[Boltzmann equation in PET-MAD, on a structure that the potential relaxed and DFT didn't] VPO₅ (space group P4/n), temperature: 300: isotropic average of the lattice thermal conductivity κl at 300 K from MLP-based BTE calculations = 8.13 W/(m·K), MLIP-BTE lattice thermal conductivity κL in the best-conducting direction at 300 K = 10.92 W/(m·K), smallest principal value of the MLIP-based BTE lattice thermal conductivity tensor at 300 K = 2.55 W/(m·K), max-to-min anisotropy ratio of the phonon thermal conductivity at 300 K from BTE calculations with a machine-learned force field = 4.28, average lattice thermal conductivity without isotope scattering at 300 K from the Boltzmann transport equation with a machine-learned interatomic potential = 8.14 W/(m·K), average fractional linewidth Γ/ω at T = 300 K from the phonon BTE with an ML potential = 1.86 %